DFT results

| Crystal | Symmetry | Theory | Result |
|---|---|---|---|
| InIrLa | C2/m | DFT-r2SCAN | mean Bader basin volume (La) 22.6 Å³; mean Bader basin volume (Ir) 25.5 Å³; mean Bader basin volume (In) 24.8 Å³ |
| Y₅P₄S | I4/m | DFT-r2SCAN | mean Bader basin volume (Y) 15.0 Å³; mean Bader basin volume (P) 30.6 Å³; mean Bader basin volume (S) 28.0 Å³ |
| C20H12CuN2O4 | C2/c | r²SCAN+rVV10 | mean Bader basin volume (N) 12.4 Å³; mean Bader basin volume (H) 6.1 Å³; mean Bader basin volume (Cu) 10.4 Å³; mean Bader basin volume (C) 10.3 Å³; mean Bader basin volume (O) 16.7 Å³ |
| YInAl | P-6m2 | DFT-r2SCAN | mean Bader basin volume (Y) 17.5 Å³; mean Bader basin volume (In) 31.6 Å³; mean Bader basin volume (Al) 19.8 Å³ |
| ruthenium monosilicide (RuSi) | Pnma | DFT-r2SCAN | mean Bader basin volume (Ru) 16.1 Å³; mean Bader basin volume (Si) 10.8 Å³ |
| AuRhBaSb₂ | P4/nmm | r²SCAN+rVV10 | mean Bader basin volume (Ba) 25.2 Å³; mean Bader basin volume (Rh) 21.9 Å³; mean Bader basin volume (Au) 24.7 Å³; mean Bader basin volume (Sb) 24.8 Å³ |
| Sc6Ni2Ru | Immm | DFT-r2SCAN | mean Bader basin volume (Sc) 13.7 Å³; mean Bader basin volume (Ni) 23.2 Å³; mean Bader basin volume (Ru) 36.1 Å³ |
| SnBa₂SbSe₅ | Cmc2₁ | r²SCAN+rVV10 | mean Bader basin volume (Ba) 27.5 Å³; mean Bader basin volume (Sn) 21.9 Å³; mean Bader basin volume (Sb) 24.6 Å³; mean Bader basin volume (Se) 34.4 Å³ |